DFT results

Crystal & Space group & Method & Result \\
\hline
Sr2Ir3PtGe4 & P-4m2 & r2SCAN & interband ε2 at 3 eV 7.4; interband ε2 at 5 eV 5.9 \\
Ni5InAs & P4/mmm, No. 123 & r2SCAN & interband ε2 at 3 eV 9.7; interband ε2 at 5 eV 5.8 \\
CuAgAl & P2_1/m, No. 11 & r2SCAN & interband ε2 at 0.5 eV 38; interband ε2 at 0.75 eV 34; interband ε2 at 1 eV 28; interband ε2 at 1.25 eV 19; interband ε2 at 1.5 eV 12; interband ε2 at 2 eV 11 \\
BaCu2In & P6_3/mmc, No. 194 & r2SCAN & interband ε2 at 0.5 eV 37; interband ε2 at 0.75 eV 23; interband ε2 at 1 eV 24; interband ε2 at 1.25 eV 15; interband ε2 at 1.5 eV 12; interband ε2 at 2 eV 10 \\
Hf2NiP2 & P6_3/mmc, No. 194 & r2SCAN & interband ε2 at 3 eV 12; interband ε2 at 5 eV 8.6 \\
MgPtAu & Cmcm, No. 63 & r2SCAN & interband ε2 at 3 eV 11; interband ε2 at 5 eV 5.6 \\
Tm3Cu4Ge4 & Immm, No. 71 & r2SCAN & interband ε2 at 3 eV 17; interband ε2 at 5 eV 9.2 \\
χ-Mo5Re24 & - & r2SCAN & interband ε2 at 3 eV 24; interband ε2 at 5 eV 18 \\
Sc3ZrPd4 & R-3m, No. 166 & r2SCAN & interband ε2 at 0.5 eV 51; interband ε2 at 0.75 eV 16; interband ε2 at 1 eV 13; interband ε2 at 1.25 eV 15; interband ε2 at 1.5 eV 11; interband ε2 at 2 eV 6.3 \\
La3Pt4As2 & C2/m, No. 12 & r2SCAN & interband ε2 at 3 eV 11; interband ε2 at 5 eV 9.1 \\
Mg2Ag5Ga & Pbam & r2SCAN & interband ε2 at 3 eV 6.8; interband ε2 at 5 eV 3.0 \\
LiLa2Pt4Ge3 & P-4m2, No. 115 & r2SCAN & interband ε2 at 0.5 eV 58; interband ε2 at 0.75 eV 52; interband ε2 at 1 eV 26; interband ε2 at 1.25 eV 21; interband ε2 at 1.5 eV 19; interband ε2 at 2 eV 12 \\
Sr2RhHfO6 & Fm-3m, No. 225 & r2SCAN & interband ε2 at 0.5 eV 1.0; interband ε2 at 0.75 eV 0.20; interband ε2 at 1 eV 0.06; interband ε2 at 1.25 eV 0.01; interband ε2 at 1.5 eV 0.02; interband ε2 at 2 eV 0.30 \\
Sc4TiRh5 & P4/mmm, No. 123 & r2SCAN & interband ε2 at 0.5 eV 87; interband ε2 at 0.75 eV 53; interband ε2 at 1 eV 32; interband ε2 at 1.25 eV 25; interband ε2 at 1.5 eV 18; interband ε2 at 2 eV 11 \\
NaAgCu2Se2 & P-3m1, No. 164 & r2SCAN & interband ε2 at 3 eV 7.8; interband ε2 at 5 eV 10 \\
BaNi6P2 & P4/mmm, No. 123 & r2SCAN & interband ε2 at 3 eV 8.6; interband ε2 at 5 eV 5.8 \\